DFT results

* CaCl2O4 (space group Ccce, no. 68): r²SCAN+rVV10 vibrational Helmholtz free energy at 50 K 63 meV atom⁻¹, vibrational Helmholtz free energy at 100 K 62 meV atom⁻¹, vibrational Helmholtz free energy at 200 K 51 meV atom⁻¹, vibrational Helmholtz free energy at 298 K 31 meV atom⁻¹, vibrational Helmholtz free energy at 600 K -64 meV atom⁻¹, vibrational Helmholtz free energy at 1000 K -245 meV atom⁻¹